DFT results

We ran HSEsol on RbLiAl2Se4 (P21/m) and found that its computed least direct gap is 2.90 eV, its density is 3.69 g/cm³ and its energy above competing phases is 43 meV/atom.
We ran HSE06 on Ca6WH12 (R-3, No. 148) and found that its computed least direct gap is 1.30 eV.